Calculated properties

| formula | space group | functional | result |
|---|---|---|---|
| Ca1 Cu1 F4 | I4/mcm | r2SCAN | rms displacement of Ca along c at 298 K 0.085 Å; rms vibrational amplitude of calcium in a direction perpendicular to c at 298 K 0.082 Å; rms displacement of Cu along c at 298 K 0.078 Å; rms vibrational amplitude of copper in a direction perpendicular to c at 298 K 0.093 Å; rms displacement of F along c at 298 K 0.111 Å; rms vibrational amplitude of fluorine in a direction perpendicular to c at 298 K 0.107 Å |
| CuAl2Si2O7F2 | Pnma | r2SCAN | rms displacement u_rms of F along [100] at T = 298 K 0.084 Å; √⟨u_b²⟩ of F at 298 K 0.078 Å; rms displacement of F along c at 298 K 0.082 Å |
| Cu1 K1 Te1 | P63/mmc | r²SCAN+rVV10 | rms displacement of K along c at 298 K 0.128 Å; rms vibrational amplitude of potassium in a direction perpendicular to c at 298 K 0.140 Å; rms displacement of Cu along c at 298 K 0.141 Å; rms vibrational amplitude of copper in a direction perpendicular to c at 298 K 0.110 Å; rms displacement of Te along c at 298 K 0.140 Å; rms vibrational amplitude of tellurium in a direction perpendicular to c at 298 K 0.092 Å |
| Cs2ZnBr4 (cesium tetrabromozincate) | Pnma | r²SCAN+rVV10 | rms displacement u_rms of Cs along [100] at T = 298 K 0.177 Å; √⟨u_b²⟩ of Cs at 298 K 0.196 Å; rms displacement of Cs along c at 298 K 0.225 Å; rms displacement u_rms of Zn along [100] at T = 298 K 0.158 Å; √⟨u_b²⟩ of Zn at 298 K 0.157 Å; rms displacement of Zn along c at 298 K 0.155 Å |
| Ba2 H2 Se1 | P-3m1 | r²SCAN+rVV10 | rms displacement of Ba along c at 298 K 0.103 Å; rms vibrational amplitude of barium in a direction perpendicular to c at 298 K 0.107 Å; rms displacement of H along c at 298 K 0.172 Å; rms vibrational amplitude of hydrogen in a direction perpendicular to c at 298 K 0.186 Å; rms displacement of Se along c at 298 K 0.109 Å; rms vibrational amplitude of selenium in a direction perpendicular to c at 298 K 0.109 Å |
| Ca2Pd2Ag | Immm | r2SCAN | rms displacement u_rms of Ag along [100] at T = 298 K 0.097 Å; √⟨u_b²⟩ of Ag at 298 K 0.108 Å; rms displacement of Ag along c at 298 K 0.155 Å |
| As1 Hg1 O3 | P-31m | r2SCAN | rms displacement of Hg along c at 298 K 0.076 Å; rms vibrational amplitude of mercury in a direction perpendicular to c at 298 K 0.168 Å; rms displacement of As along c at 298 K 0.084 Å; rms vibrational amplitude of arsenic in a direction perpendicular to c at 298 K 0.062 Å; rms displacement of O along c at 298 K 0.092 Å; rms vibrational amplitude of oxygen in a direction perpendicular to c at 298 K 0.079 Å |
| morinite (NaCa2Al2(PO4)2(OH)F4·2H2O) | - | r2SCAN | rms displacement u_rms of Al along [100] at T = 298 K 0.078 Å; √⟨u_b²⟩ of Al at 298 K 0.065 Å; rms displacement of Al along c at 298 K 0.070 Å; rms displacement u_rms of H along [100] at T = 298 K 0.147 Å; √⟨u_b²⟩ of H at 298 K 0.136 Å; rms displacement of H along c at 298 K 0.140 Å |